Computed values

| formula | space group | theory | r²SCAN bandgap excluding SOC [eV] |
|---|---|---|---|
| CaGe(BO3)2 | C2/c | DFT (r2SCAN) | 5.27 |
| Ba₂AcSbO₆ | No. 148 | DFT (r2SCAN) | 4.53 |
| lithium magnesium chloride (Li₂Mg₃Cl₈) | No. 12 | DFT (r2SCAN) | 6.30 |
| BaLa2Sc2O7 | P42/mnm | DFT (r2SCAN) | 4.24 |
| RbTl₂SF | No. 11 | DFT (r2SCAN) | 1.65 |
| Ra₃SeO₆ | No. 148 | DFT (r2SCAN) | 3.28 |
| Tl₂CeBr₂Cl₄ | No. 12 | DFT (r2SCAN) | 1.44 |
| PbZrO3 | Pbam | DFT (r2SCAN) | 3.26 |
| C11H16O2 | P21 | DFT (r2SCAN) | 4.55 |
| PtGeSe₄ | No. 12 | DFT (r2SCAN) | 0.73 |
| C12H11Cl2HgNOS | P-1 | DFT (r2SCAN) | 2.82 |
| C6H8O4Zn | P2/c | DFT (r2SCAN) | 5.47 |